When potassium copper lead nitride (KCuPbN2) (P-4m2, tetragonal) is calculated with GGA-PBE, the cell volume V (5 atoms) is 100.8 Å³ and the volume per atom is 20.17 Å³.

We ran GFN1-xTB (tight binding) on Sn2GeSi5 (P3m1, trigonal) and found that its cell volume V (8 atoms) is 197.8 Å³ and its volume per atom is 24.73 Å³.

We ran r²SCAN on Ag2SrI4 (C2/m) and found that its cell volume V (Z = 2) is 563.4 Å³.

When Fe2SeTe (P-6m2) is calculated with SevenNet-l3i5 (machine-learned potential), the cell volume V is 67.54 Å³, the number of formula units Z is 1 and the volume per atom is 16.88 Å³.

When Ti2Mn2Ni2GaAl (P-4m2, tetragonal) is calculated with PET-OMat-S (machine-learned potential), the cell volume V is 100.8 Å³ and the number of formula units Z is 1.

We ran GGA-PBEsol on MoWSi2Ge2 (Cmmm, orthorhombic) and found that its cell volume V is 169.4 Å³ and its number of formula units Z is 2.

When YNiP (P63/mmc) is calculated with mBEEF, the cell volume V (6 atoms) is 100.9 Å³.

When vanadium gallium germanide (V2GaGe) (P6_3/mmc, hexagonal) is calculated with GGA-PBEsol, the cell volume V (8 atoms) is 122.0 Å³.

When BC8 carbon is calculated with GFN1-xTB (tight binding), the cell volume V (16 atoms) is 86.36 Å³ and the volume per atom is 5.397 Å³.

When bismuth gallium oxide (BiGaO3) (R3c, rhombohedral) is calculated with optB86b-vdW, the cell volume V (hexagonal axes) is 367.5 Å³ and the number of formula units Z is 6.

We ran HSE on intermetallic MgSc4Ir2 (R-3m, rhombohedral) and found that its cell volume V (hexagonal axes, Z = 3) is 416.2 Å³.

We ran PET-MAD-S 1.6 (machine-learned potential) on Na2Li3F5 (I4/mmm) and found that its cell volume V is 199.1 Å³ and its number of atoms in the cell is 20.

We ran GGA-PBEsol on niobium monoselenide (P-6m2, hexagonal) and found that its cell volume V (2 atoms) is 34.54 Å³ and its volume per atom is 17.27 Å³.

When K2ZnSn2Se6 (P4/ncc) is calculated with GGA-PBE, the cell volume V (Z = 4) is 1424 Å³ and the volume per atom is 32.37 Å³.

When CsYb2I5 (Cmcm) is calculated with HSE, the cell volume V is 1493 Å³ and the number of formula units Z is 4.

We ran r²SCAN on RbMoSO6 (P312) and found that its cell volume V (9 atoms) is 132.0 Å³.